Computed values

LDA+U gives trigonal MoSnCdO₆ (P312, #149) a volume of the conventional unit cell (9 atoms) of 111.1 Å³.

r²SCAN+rVV10 predicts that Sr2IrPtN2 (Pmmm) has a volume of the conventional unit cell of 111.3 Å³ and a number of atoms in the cell of 6.

HSEsol gives rhombohedral In₂BiAsO₆ (R3, #146) a volume of the conventional unit cell (hexagonal axes) of 482.7 Å³, a number of atoms in the cell of 30 and a volume per atom of 16.09 Å³.

vdW-DF3-opt1 predicts that hexagonal boron phosphide (P6₃/mmc, #194) has a volume of the conventional unit cell of 69.19 Å³, a number of atoms in the cell of 4 and a volume per atom of 17.30 Å³.

r²SCAN predicts that Ba2Mn2SnAs4 (P-4m2) has a volume of the conventional unit cell (Z = 1) of 236.1 Å³.

r²SCAN gives orthorhombic Eu₃SbO₇ (Cmcm, #63) a volume of the conventional unit cell (Z = 4) of 610.3 Å³.

rMS-RPBEl gives CuAu-I-type NiMn a volume of the conventional unit cell of 23.70 Å³, a number of formula units Z of 1 and a volume per atom of 11.85 Å³.

r²SCAN predicts that Ni2P3S (P21) has a volume of the conventional unit cell of 164.6 Å³ and a number of formula units Z of 2.